First-principles data

CuNi₂Ir₃ in P3m1, #156 by PBEsol → cell volume (6 atoms) 76.17 Å³
PtHg₂Cl₇ in P1̄, #2 by r²SCAN+rVV10 → volume of the conventional unit cell 501.6 Å³, number of atoms in the cell 20
Al₆Cu₆Gd in Immm, #71 by PBE+U → cell volume V (26 atoms) 385.1 Å³
grumiplucite (HgBi₂S₄) by r²SCAN+rVV10 → unit cell volume 710.1 Å³, number of atoms in the cell 28
Be12Ta in I4/mmm by PBE → unit cell volume 224.2 Å³, number of atoms in the cell 26
NiCoLaAs₂ in P4/nmm, #129 by r²SCAN → conventional cell volume (Z = 2) 167.6 Å³
strontium dioxide (SrO₂) in Pa3̄, #205 by TM → unit cell volume (12 atoms) 191.5 Å³
Li2Pt in P6/mmm by WC → cell volume 40.14 Å³, number of atoms in the cell 3
BaGe₂Si₂ in P3̄m1, #164 by r²SCAN → unit cell volume 122.7 Å³, number of formula units Z 1, volume per atom 24.54 Å³
CdZn3O4 in P3m1 by r²SCAN → cell volume V 102.5 Å³, number of formula units Z 1
AlCuPt₂ in Pmmm, #47 by HSE06 → volume of the unit cell (Z = 1) 55.07 Å³
ScHTe in P6̄m2, #187 by r²SCAN → unit cell volume (3 atoms) 50.10 Å³
ordered Mg₀.₇₅Cd₀.₂₅O in Imm2, #44 by PET-MAD-S 1.6+D3(BJ) (machine-learned potential) → unit cell volume 191.7 Å³, number of atoms in the cell 16
tellurium (Te) in C2/m, #12 by PBE+D3(BJ) → unit-cell volume 63.48 Å³, number of atoms in the cell 2
Ca4Si2O7F2 in P21/c by r²SCAN → unit cell volume 812.4 Å³, number of formula units Z 4, volume per atom 13.54 Å³
Ba5Sb4Te3 in P-3m1 by r²SCAN+rVV10 → volume of the unit cell 477.5 Å³, number of atoms in the cell 12
In₂Po₂Te in Cc, #9 by r²SCAN+rVV10 → conventional cell volume 756.2 Å³, number of atoms in the cell 20, volume per atom 37.81 Å³
AgCa₂N in Cmcm, #63 by PBEsol → volume of the conventional unit cell (16 atoms) 314.9 Å³, volume per atom 19.68 Å³
Ir₉Fe₂Cr in P4/mmm, #123 by r²SCAN → unit cell volume 165.5 Å³, number of formula units Z 1
CdCuAgGeSe₃S in P1, #1 by HSE06 → cell volume V 192.4 Å³, number of atoms in the cell 8, volume per atom 24.05 Å³
AgCuSn2 in P-3m1 by revPBE → volume of the conventional unit cell 90.12 Å³, number of formula units Z 1
Al₃NiCeSi in Cm, #8 by HSE06 → cell volume (Z = 4) 402.5 Å³
PCl₂ in P1̄, #2 by rev-vdW-DF2 → unit cell volume 161.7 Å³, number of formula units Z 2, volume per atom 26.95 Å³
hexagonal GaPtMn by r²SCAN+D4 → unit-cell volume 89.46 Å³, number of atoms in the cell 6